First-principles data

KHfF5 [Pnma] | r²SCAN | magnetic moment per formula unit 0.00 μB